Q: What does HSE06 give for a C atom occupying an O lattice site complexed with a Zn atom occupying an In lattice site (C$_\text{O}$–Zn$_\text{In}$) in cubic In$_2$O$_3$ (remark: C_O–Zn_In(+5) may not be converged)?
A: The net spin moment (charge +5) is 0 μB.

Q: What does HSE06 give for an Al atom occupying a Si lattice site complexed with a Cl atom occupying a C lattice site (Al$_\text{Si}$–Cl$_\text{C}$) in 4H-CSi?
A: The net spin moment (charge +2) is 0 μB, the net spin moment (charge +1) is 1 μB, the net spin moment (charge 0) is 0 μB, the net spin moment (charge -1) is 1 μB and the net spin moment (charge -2) is 0 μB.

Task: estimate the HSE06 result for Cu on Ga's site next to Zn on Ga's site in zinc-blende GaAs (F-43m).
Answer: net spin moment (charge 0) 1 μB, net spin moment (charge -2) 1 μB and net spin moment (charge -3) 0 μB

Q: What does HSE06 give for a Si atom occupying a Hf lattice site complexed with an O-site vacancy (Si$_\text{Hf}$–V$_\text{O}$) in HfO$_2$ (Pca2$_1$, #29)?
A: The net spin moment (charge -4) is 0 μB.